Al1 Pb1 Pd6 [Amm2, No. 38] was studied in r²SCAN, where its ΔE_f equals -0.5 eV atom⁻¹.

Cr2 Ga4 Sc1 [I4/mmm, No. 139] was studied in r²SCAN+rVV10, where its net magnetization equals 0.2 μB/atom.

Within r²SCAN+rVV10, BaAlBrCl4 [C2/m] is found to have a mean atoms-in-molecules (AIM) basin volume for Ba of 27.3 Å³, a mean atoms-in-molecules (AIM) basin volume for Al of 4.5 Å³, a mean atoms-in-molecules (AIM) basin volume for Br of 44.1 Å³ and a mean atoms-in-molecules (AIM) basin volume for Cl of 34.6 Å³.

Ca1 Ge2 La1 [Amm2, No. 38] was studied in r²SCAN, where its wavenumber of the lowest optical phonon at the Γ point equals 102 cm-1 and its maximum zone-center phonon frequency without the nonanalytic correction equals 200 cm-1.

Within r²SCAN+rVV10, Br2 Cl4 Np1 Tl2 [C2/m, No. 12] is found to have a magnitude of the spin contribution to the neptunium magnetic moment in the presence of SOC of 2.72 Bohr magnetons.

Within r²SCAN, LaIr2Sn2 [P21/m] is found to have a 5d-projected electron count per La site in the occupied bands of 2.0, a mean energy of the filled lanthanum 5d states measured from the Fermi level of -2.69 eV, a 4f-projected electron count per La site in the occupied bands of 0.2, a mean energy of the filled lanthanum 4f states measured from the Fermi level of -1.81 eV, a 5d-projected electron count per Ir site in the occupied bands of 8.2 and a mean energy of the filled iridium 5d states measured from the Fermi level of -2.65 eV.

Within vdW-DF3-opt2, AuPt [Pmmn] is found to have an average volume per atom of 16 Å³/atom.

C₂H₉CoNO₇P₂ [P1̄, No. 2] was studied in r²SCAN+U+rVV10, where its band gap pressure coefficient equals -7.4 meV/GPa, its calculated hydrostatic deformation potential of the gap (dE_g/dlnV) equals 0.28 eV, its calculated volume deformation potential of the minimum direct band gap equals 0.29 eV, its logarithmic volume derivative of the magnetic moment equals 0.00 and its bulk modulus under hydrostatic loading equals 37.1 GPa.

amorphous Al45Y24Si19Hf12 oxide was studied in r²SCAN+rVV10 (remark: a learned potential made the glass; this method failed its lab check; its conductivities tend to be low), where its AF thermal conductivity at 600 K equals 1.06 W/(m·K).

The (11-20) surface of CoCuAl3 [R3m] (8.2 Å film) was studied in EAM (force field), where its γ_surf equals 1.3 J/m2.

the TiGe₂/GaP(001) interface was studied in r²SCAN with HSE06 band edges (remark: this method failed a lab check: a barrier's change between two contacts on one III–V crystal; this method failed a lab check: a barrier's change between two nitrides or other such compounds on Si or Ge), where its electron Schottky barrier equals 1.14 eV and its hole Schottky barrier equals 1.10 eV.

Within r²SCAN, Nb7 Ta2 Ti3 [Immm, No. 71] is found to have a CIELAB lightness L* of 76, a CIELAB a* of 5, a CIE 1976 b* coordinate of 1 and a colour coordinate C* (CIELAB) of 5.